The (0 0 1) facet of SrSc3Te6 (space group C2/m, No. 12) was studied in GGA-PBEsol, where its γ_surf equals 0.36 J/m2.

HfPt6Sn (space group P4/mmm, No. 123) was studied in r²SCAN, where its ħω_p equals 1.93 eV, its rms band velocity at the Fermi level equals 3.08 ×10⁵ m/s, its ρλ equals 44.5 ×10⁻¹⁶ Ω m², its minimum unscreened plasma frequency equals 1.81 eV, its ω_p,max equals 1.98 eV and its resistivity–mean free path product along the best axis equals 42.6 ×10⁻¹⁶ Ω m².

Hf4ZrGa (space group C2/m, No. 12) was studied in r²SCAN, where its ħω_p equals 3.09 eV, its rms band velocity at the Fermi level equals 3.04 ×10⁵ m/s, its ρλ equals 16.9 ×10⁻¹⁶ Ω m², its minimum unscreened plasma frequency equals 2.81 eV, its ω_p,max equals 3.56 eV and its resistivity–mean free path product along the best axis equals 12.9 ×10⁻¹⁶ Ω m².

WMoF6 (space group R-3) (at 600 K) was studied in r2SCAN+U, where its phonon thermal conductivity along the a axis equals 2.7 W m-1 K-1, its lattice thermal conductivity along [010] equals 2.7 W m-1 K-1 and its c-axis lattice thermal conductivity equals 4.2 W m-1 K-1.

Within r²SCAN, cubic perovskite BaNbO3 (space group Pm-3m) is found to have an elastic modulus c11 of 346 GPa, an elastic modulus c12 of 105 GPa and an elastic modulus c44 of 86.9 GPa.

Within r²SCAN, La3Pd4Zn7 (space group C2/m) is found to have a hyperbolic spectral bandwidth Δ(ħω) of 0.00 eV and an interband ε_2 averaged over 800–2500 nm of 47.

Within r²SCAN, the (1 0 1) facet of Ti3Mo2Zn (space group P4/mmm, No. 123) (9.0 Å thick film) is found to have a γ_surf of 2.37 J/m2.

Within r²SCAN, Ca2AgCoN2 (space group Pmmm, No. 47) is found to have a per-atom electron population of the occupied Ag(4d) states of 9.6, an occupied Ag 4d band center relative to the valence band maximum of -4.99 eV, a per-atom electron population of the occupied Co(3d) states of 7.7, an occupied Co 3d band center relative to the valence band maximum of -1.93 eV, a per-atom electron population of the occupied N(2p) states of 4.6 and an occupied N 2p band center relative to the valence band maximum of -3.28 eV.

Within r²SCAN, the (1 1 0) facet of Gd3NbO7 (space group Cmcm, No. 63) (half a layer of O termination above 2 O and Gd, from the bulk band edges) is found to have a surface ionisation energy of 6.11 eV.

KPuH2Br8 (space group P-1, No. 2) was studied in r2SCAN+rVV10, where its VB1–VB2 splitting in the spin channel of the VBM equals 0.01 eV.

Within r²SCAN, La3NbO7 (space group C2221) is found to have an electron effective mass along [001] of 0.73 mₑ, an effective mass of electrons along the crystallographic b axis of 2.0 mₑ and a m_e* along a of 3.9 mₑ.

Within HSE, Gd2Ti2O7 pyrochlore is found to have a calculated E_gap of 4.47 eV. When it is measured, the band gap is 3.5 eV (cubic pyrochlore).